Simulation summary

Q: What does r2SCAN give for the yttrium nickel ruthenium silicide Y4Ni3RuSi4 (space group P-4m2)?
A: The principal EFG component V_zz at the Ru site is -4.68 ×10²¹ V/m², the asymmetry parameter η of the Ru EFG tensor is 0.00, the Ru NQCC (absolute value) is 52.0 MHz and the highest-frequency Ru NQR line is 15.6 MHz.

Q: What does r2SCAN give for the La-Au-Ga compound La2Au3Ga6 (space group P-62m)?
A: The principal EFG component V_zz at the La site is -4.83 ×10²¹ V/m², the asymmetry parameter η of the La EFG tensor is 0.00, the La NQCC (absolute value) is 24.1 MHz and the highest-frequency La NQR line is 5.16 MHz.

Task: estimate the r2SCAN result for Ba2ZnO3 (space group C2/c).
Answer: principal EFG component V_zz at the Ba site -9.73 ×10²¹ V/m², asymmetry parameter η of the Ba EFG tensor 0.94, Ba NQCC (absolute value) 55.5 MHz, highest-frequency Ba NQR line 31.6 MHz, principal EFG component V_zz at the Zn site 18.8 ×10²¹ V/m² and asymmetry parameter η of the Zn EFG tensor 0.19

Q: What does r2SCAN give for the Ag-In-Ga compound Ag7In2Ga2 (space group C2/m)?
A: The principal EFG component V_zz at the In site is 10.8 ×10²¹ V/m², the asymmetry parameter η of the In EFG tensor is 0.35, the In NQCC (absolute value) is 201 MHz, the highest-frequency In NQR line is 33.1 MHz, the principal EFG component V_zz at the Ga site is -4.97 ×10²¹ V/m² and the asymmetry parameter η of the Ga EFG tensor is 0.22.

Task: estimate the r²SCAN+rVV10 result for the thallium lead actinium bromide TlPb2AcBr8 (space group P2/m).
Answer: principal EFG component V_zz at the Tl site 3.38 ×10²¹ V/m², asymmetry parameter η of the Tl EFG tensor 0.65, principal EFG component V_zz at the Pb site -7.61 ×10²¹ V/m², asymmetry parameter η of the Pb EFG tensor 0.79, principal EFG component V_zz at the Ac site 8.03 ×10²¹ V/m² and asymmetry parameter η of the Ac EFG tensor 0.60

Task: estimate the r2SCAN result for the Ag-Au-Ga compound AgAu7Ga2 (space group I4/mmm).
Answer: principal EFG component V_zz at the Ag site 0.75 ×10²¹ V/m² and asymmetry parameter η of the Ag EFG tensor 0.00

Task: estimate the r²SCAN+rVV10 result for the potassium lanthanum selenide KLaSe4 (space group P4/nbm).
Answer: principal EFG component V_zz at the K site -0.59 ×10²¹ V/m², asymmetry parameter η of the K EFG tensor 0.00, K NQCC (absolute value) 0.868 MHz, highest-frequency K NQR line 0.434 MHz, principal EFG component V_zz at the La site 1.42 ×10²¹ V/m² and asymmetry parameter η of the La EFG tensor 0.00

Q: What does r2SCAN give for the Mn-Pd-Pt compound Mn2Pd6Pt (space group C2/m)?
A: The principal EFG component V_zz at the Mn site is -0.96 ×10²¹ V/m², the asymmetry parameter η of the Mn EFG tensor is 0.80, the Mn NQCC (absolute value) is 7.63 MHz and the highest-frequency Mn NQR line is 2.09 MHz.

Task: estimate the r2SCAN result for MnRhSi (space group Pnma).
Answer: principal EFG component V_zz at the Mn site -1.00 ×10²¹ V/m², asymmetry parameter η of the Mn EFG tensor 0.18, Mn NQCC (absolute value) 8.00 MHz, highest-frequency Mn NQR line 2.38 MHz, principal EFG component V_zz at the Rh site -1.99 ×10²¹ V/m² and asymmetry parameter η of the Rh EFG tensor 0.11

Task: estimate the r2SCAN result for Ba2PdPoO6 (space group Fm-3m).
Answer: principal EFG component V_zz at the Ba site 0.00 ×10²¹ V/m², principal EFG component V_zz at the Pd site 0.00 ×10²¹ V/m², principal EFG component V_zz at the Po site 0.00 ×10²¹ V/m², principal EFG component V_zz at the O site 14.6 ×10²¹ V/m², asymmetry parameter η of the O EFG tensor 0.00 and O NQCC (absolute value) 9.04 MHz

Q: What does r2SCAN give for CaCoIrAs2 (space group I-4m2)?
A: The principal EFG component V_zz at the Ca site is -1.07 ×10²¹ V/m², the asymmetry parameter η of the Ca EFG tensor is 0.06, the Ca NQCC (absolute value) is 1.05 MHz, the highest-frequency Ca NQR line is 0.226 MHz and the asymmetry parameter η of the Co EFG tensor is 0.15.

Task: estimate the r2SCAN result for the magnesium iron germanide MgFeGe (space group Pnma).
Answer: principal EFG component V_zz at the Mg site 0.76 ×10²¹ V/m², asymmetry parameter η of the Mg EFG tensor 0.78, Mg NQCC (absolute value) 3.68 MHz, highest-frequency Mg NQR line 1.01 MHz, principal EFG component V_zz at the Fe site -3.39 ×10²¹ V/m² and asymmetry parameter η of the Fe EFG tensor 0.60

Task: estimate the r2SCAN result for YIrBN (space group P4/nmm).
Answer: principal EFG component V_zz at the N site -1.11 ×10²¹ V/m², asymmetry parameter η of the N EFG tensor 0.00, N NQCC (absolute value) 0.547 MHz and highest-frequency N NQR line 0.410 MHz

Q: What does r2SCAN give for PbMgOsO6 (space group P312)?
A: The principal EFG component V_zz at the O site is 5.71 ×10²¹ V/m², the asymmetry parameter η of the O EFG tensor is 0.63, the O NQCC (absolute value) is 3.54 MHz and the highest-frequency O NQR line is 0.994 MHz.

Q: What does r2SCAN give for the La-Co-Ru-In compound La6CoRuIn2 (space group Fm-3m)?
A: The principal EFG component V_zz at the La site is 17.4 ×10²¹ V/m², the asymmetry parameter η of the La EFG tensor is 0.00, the La NQCC (absolute value) is 86.7 MHz, the highest-frequency La NQR line is 18.6 MHz, the principal EFG component V_zz at the Co site is 0.00 ×10²¹ V/m² and the principal EFG component V_zz at the Ru site is 0.00 ×10²¹ V/m².

Task: estimate the r2SCAN result for the barium lanthanum oxide BaLa2O4 (space group Cmcm).
Answer: principal EFG component V_zz at the Ba site 7.85 ×10²¹ V/m², asymmetry parameter η of the Ba EFG tensor 0.56, Ba NQCC (absolute value) 44.8 MHz, highest-frequency Ba NQR line 23.5 MHz, principal EFG component V_zz at the La site 13.8 ×10²¹ V/m² and asymmetry parameter η of the La EFG tensor 0.97

Task: estimate the r2SCAN result for YZr5O12 (space group P1).
Answer: principal EFG component V_zz at the Y site -8.68 ×10²¹ V/m² and asymmetry parameter η of the Y EFG tensor 0.20

Q: What does r2SCAN give for the palladium bismuth telluride Pd7Bi2Te2 (space group C2/m)?
A: The principal EFG component V_zz at the Bi site is -64.7 ×10²¹ V/m², the asymmetry parameter η of the Bi EFG tensor is 0.23, the Bi NQCC (absolute value) is 660 MHz, the highest-frequency Bi NQR line is 110 MHz, the principal EFG component V_zz at the Te site is -18.4 ×10²¹ V/m² and the asymmetry parameter η of the Te EFG tensor is 0.74.

Q: What does r2SCAN give for the strontium nickel arsenide SrNiAs (space group P63/mmc)?
A: The principal EFG component V_zz at the Sr site is -3.80 ×10²¹ V/m², the asymmetry parameter η of the Sr EFG tensor is 0.00, the Sr NQCC (absolute value) is 28.0 MHz, the highest-frequency Sr NQR line is 4.67 MHz, the principal EFG component V_zz at the As site is -2.24 ×10²¹ V/m² and the asymmetry parameter η of the As EFG tensor is 0.00.

Q: What does r2SCAN give for the barium palladium arsenide BaPd4As3 (space group P4/mmm)?
A: The principal EFG component V_zz at the Ba site is -5.10 ×10²¹ V/m², the asymmetry parameter η of the Ba EFG tensor is 0.00, the Ba NQCC (absolute value) is 29.1 MHz and the highest-frequency Ba NQR line is 14.5 MHz.

Q: What does r2SCAN give for the copper zinc silicide Cu3Zn2Si (space group P63/mmc)?
A: The principal EFG component V_zz at the Cu site is -4.04 ×10²¹ V/m², the asymmetry parameter η of the Cu EFG tensor is 0.29, the Cu NQCC (absolute value) is 21.5 MHz, the highest-frequency Cu NQR line is 10.9 MHz, the principal EFG component V_zz at the Zn site is -2.65 ×10²¹ V/m² and the asymmetry parameter η of the Zn EFG tensor is 0.00.

Q: What does r2SCAN give for Ir2ZnSn (space group I4/mmm)?
A: The principal EFG component V_zz at the Zn site is -1.91 ×10²¹ V/m², the asymmetry parameter η of the Zn EFG tensor is 0.00, the Zn NQCC (absolute value) is 5.65 MHz, the highest-frequency Zn NQR line is 1.69 MHz, the principal EFG component V_zz at the Sn site is -4.62 ×10²¹ V/m² and the asymmetry parameter η of the Sn EFG tensor is 0.00.

Q: What does r2SCAN give for the hafnium nickel sulfide Hf4Ni2S (space group C2/m)?
A: The principal EFG component V_zz at the Ni site is 6.80 ×10²¹ V/m², the asymmetry parameter η of the Ni EFG tensor is 0.85, the Ni NQCC (absolute value) is 26.6 MHz, the highest-frequency Ni NQR line is 14.8 MHz, the principal EFG component V_zz at the S site is -1.37 ×10²¹ V/m² and the asymmetry parameter η of the S EFG tensor is 0.77.

Q: What does r²SCAN+rVV10 give for LaSb3Se6 (space group P21/m)?
A: The principal EFG component V_zz at the La site is -3.54 ×10²¹ V/m², the asymmetry parameter η of the La EFG tensor is 0.05, the La NQCC (absolute value) is 17.6 MHz and the highest-frequency La NQR line is 3.78 MHz.

Q: What does r2SCAN give for the Ba-Ca-Mg-Sn compound BaCaMgSn2 (space group I-4m2)?
A: The principal EFG component V_zz at the Sn site is -22.3 ×10²¹ V/m² and the asymmetry parameter η of the Sn EFG tensor is 0.65.

Task: estimate the r2SCAN result for the beryllium tungsten nitride Be3WN4 (space group Pmn21).
Answer: principal EFG component V_zz at the W site 9.39 ×10²¹ V/m² and asymmetry parameter η of the W EFG tensor 0.22

Q: What does r2SCAN give for V6C2N (space group P-31m)?
A: The principal EFG component V_zz at the N site is -0.13 ×10²¹ V/m², the asymmetry parameter η of the N EFG tensor is 0.00, the N NQCC (absolute value) is 0.063 MHz and the highest-frequency N NQR line is 0.047 MHz.

Task: estimate the r2SCAN result for the francium sodium fluoride FrNaF2 (space group P4/nmm).
Answer: principal EFG component V_zz at the Fr site 10.3 ×10²¹ V/m², asymmetry parameter η of the Fr EFG tensor 0.00, principal EFG component V_zz at the Na site 0.55 ×10²¹ V/m², asymmetry parameter η of the Na EFG tensor 0.00, Na NQCC (absolute value) 1.39 MHz and highest-frequency Na NQR line 0.693 MHz

Task: estimate the r2SCAN result for the Nb-V-Ga compound NbV4Ga (space group Cmmm).
Answer: principal EFG component V_zz at the Nb site -10.8 ×10²¹ V/m², asymmetry parameter η of the Nb EFG tensor 0.57, Nb NQCC (absolute value) 83.9 MHz, highest-frequency Nb NQR line 13.6 MHz, principal EFG component V_zz at the Ga site 1.21 ×10²¹ V/m² and asymmetry parameter η of the Ga EFG tensor 0.55

Q: What does r2SCAN give for TlFeC3O4N (space group P213)?
A: The principal EFG component V_zz at the N site is -1.55 ×10²¹ V/m², the asymmetry parameter η of the N EFG tensor is 0.00, the N NQCC (absolute value) is 0.767 MHz and the highest-frequency N NQR line is 0.576 MHz.

Task: estimate the r²SCAN+rVV10 result for the calcium yttrium selenide Ca5Y3Se8 (space group R-3m).
Answer: principal EFG component V_zz at the Y site -0.26 ×10²¹ V/m² and asymmetry parameter η of the Y EFG tensor 0.16

Task: estimate the r²SCAN+U result for Gd2MnSbO7 (space group Imma).
Answer: principal EFG component V_zz at the Mn site 7.52 ×10²¹ V/m², asymmetry parameter η of the Mn EFG tensor 0.18, Mn NQCC (absolute value) 60.0 MHz, highest-frequency Mn NQR line 17.9 MHz, principal EFG component V_zz at the Sb site 15.0 ×10²¹ V/m² and asymmetry parameter η of the Sb EFG tensor 0.34